Simulation summary

[r2SCAN] ZnRhNb in P6_3/mmc: CIELAB lightness L* = 83, a* coordinate in CIELAB color space = -2, b* (CIELAB color) = 1, chroma in the CIE L*a*b* colour space = 2
[r2SCAN] Ga3ZnTi2 in Cmmm: CIELAB lightness L* = 75, a* coordinate in CIELAB color space = 1, b* (CIELAB color) = -1, chroma in the CIE L*a*b* colour space = 1
[r2SCAN] Al3BaGe3 in Pm-3n: CIELAB lightness L* = 74, a* coordinate in CIELAB color space = 0.00, b* (CIELAB color) = -10, chroma in the CIE L*a*b* colour space = 10
[r2SCAN] In4LaSr2Ba in R-3m: CIELAB lightness L* = 84, a* coordinate in CIELAB color space = -2, b* (CIELAB color) = 3, chroma in the CIE L*a*b* colour space = 4
[r2SCAN] TaFe2Ni in P4/mmm: CIELAB lightness L* = 81, a* coordinate in CIELAB color space = -4, b* (CIELAB color) = 0.00, chroma in the CIE L*a*b* colour space = 4
[r2SCAN] Ti2CTe in P6_3/mmc: CIELAB lightness L* = 71, a* coordinate in CIELAB color space = -2, b* (CIELAB color) = 2, chroma in the CIE L*a*b* colour space = 3
[r2SCAN+rVV10] Ni2AsSe3 in P-3m1: CIELAB lightness L* = 83, a* coordinate in CIELAB color space = 0.00, b* (CIELAB color) = 1, chroma in the CIE L*a*b* colour space = 1
[r2SCAN] Mg3Pd2AgIn3 in P-62m: CIELAB lightness L* = 82, a* coordinate in CIELAB color space = 4, b* (CIELAB color) = -2, chroma in the CIE L*a*b* colour space = 5
[r2SCAN] CaZn2Ga6 in P4/mmm: CIELAB lightness L* = 92, a* coordinate in CIELAB color space = 0.00, b* (CIELAB color) = 0.00, chroma in the CIE L*a*b* colour space = 0.00
[r2SCAN] Nb2Ti5 in C2/c: CIELAB lightness L* = 81, a* coordinate in CIELAB color space = 1, b* (CIELAB color) = 1, chroma in the CIE L*a*b* colour space = 1
[r2SCAN] Pd12MgLa3 in P4/mmm: CIELAB lightness L* = 75, a* coordinate in CIELAB color space = -3, b* (CIELAB color) = -2, chroma in the CIE L*a*b* colour space = 3
[r2SCAN] WRh5Ga4 in P4/mmm: CIELAB lightness L* = 77, a* coordinate in CIELAB color space = 2, b* (CIELAB color) = 2, chroma in the CIE L*a*b* colour space = 3